First-principles data

| crystal | space group | system | functional | reflectance at 589 nm [%] | refractive index at 589 nm | extinction coefficient at 589 nm | refractive index at 193 nm | extinction coefficient at 193 nm | experiment |
|---|---|---|---|---|---|---|---|---|---|
| molybdenum iron boride (Mo₂FeB₂) | P4/mbm, tetragonal | +1.6% equibiaxial strain in (110) | mBEEF | 57.19 | 3.485 | 3.528 | 1.794 | 2.584 | - |
| Co₄CuNi | P3m1, trigonal | - | PBEsol | 69.82 | 2.894 | 4.815 | 1.310 | 2.150 | - |
| SrRu2O6 | P-31m | - | PBEsol | 7.940 | 1.762 | 0.165 | 2.371 | 1.360 | - |
| rhombohedral graphite (carbon) | R3̄m, rhombohedral | -1% uniaxial strain parallel to [0001] | TASK | 26.37 | 2.441 | 1.192 | 0.814 | 0.910 | unstrained C (diamond, Fd-3m): refractive index = 2.4173 (at 589 nm, 298 K) |